DFT results

Ag₃Sb in Pm3̄m by DFT (PBEsol) -> unit cell volume 74.32 Å³, number of atoms in the cell 4
Pb₂SnS₂Te in P3̄m1 by DFT (PBEsol) -> volume of the unit cell 163.5 Å³, number of formula units Z 1
VWNbC₃ in Imm2 by PET-OMat-S (machine-learned potential) -> cell volume 124.4 Å³, number of atoms in the cell 12
TiAuF₆ in Fm3̄m by r2SCAN meta-GGA -> unit cell volume 554.0 Å³, number of atoms in the cell 32, volume per atom 17.31 Å³
Ga5Al3As2Sb6 in Pm by DFT (PBEsol) -> unit cell volume 436.5 Å³, number of formula units Z 1
Ni₅Pd₄ in I4/mmm by r2SCAN meta-GGA -> unit cell volume (Z = 2) 227.7 Å³
NaTlO in Pmmn by DFT (PBEsol) -> conventional cell volume 116.7 Å³, number of atoms in the cell 6
Mg₃WN₄ in C2/m by PET-OMat-S+D3(BJ) (machine-learned potential) -> unit cell volume 383.3 Å³, number of atoms in the cell 32
Ti₃Re₃Si₂B in P6̄2m by DFT (PBE) -> unit cell volume (Z = 1) 122.0 Å³, volume per atom 13.55 Å³
Y₅Sb₃ in P6₃/mcm by r2SCAN+rVV10 -> unit cell volume (Z = 2) 437.3 Å³
LuBiAlTe₃ in P3̄m1 by r2SCAN+D4 -> volume of the conventional unit cell (12 atoms) 411.2 Å³
IrSbS in Pca2₁ by HSE06 hybrid DFT -> unit cell volume (12 atoms) 220.2 Å³, volume per atom 18.35 Å³
LaSi2TaO8 in I-4m2 by DFT (PBE) -> unit cell volume 289.7 Å³, number of formula units Z 2
SrYNiH5 in P21/m by r2SCAN meta-GGA -> unit cell volume (16 atoms) 177.6 Å³
NiAu in Pm3̄m by TPSS -> unit cell volume 27.80 Å³, number of atoms in the cell 2
L12 PtCu₃ by vdW-DF2 -> unit cell volume (Z = 1) 57.36 Å³
Sc2YAl3N6 in P3m1 by DFT (PBEsol) -> cell volume 122.9 Å³, number of atoms in the cell 12, volume per atom 10.24 Å³
HgZnPI in P3m1 by PBE+D3(BJ) -> conventional cell volume (4 atoms) 109.4 Å³, volume per atom 27.34 Å³
BiMgInCl6 in P-31c by r2SCAN+rVV10 -> unit cell volume 533.5 Å³, number of atoms in the cell 18, volume per atom 29.64 Å³
CsInMo₂O₈ in P3̄m1 by SCAN -> unit cell volume (Z = 1) 239.1 Å³
KSrPSe4 in P21/m by r2SCAN+rVV10 -> unit-cell volume 408.0 Å³, number of atoms in the cell 14
MgZnSe₂ in Pmn2₁ by HSE06 hybrid DFT -> volume of the unit cell 197.3 Å³, number of formula units Z 2, volume per atom 24.66 Å³
TaWO₄ in Cmmm by DFT (PBEsol) -> volume of the unit cell 136.2 Å³, number of atoms in the cell 12
ordered In₀.₅Al₀.₅P₀.₅Sb₀.₅ in Pm by SevenNet-l3i5 (machine-learned potential) -> unit-cell volume 224.5 Å³, number of atoms in the cell 8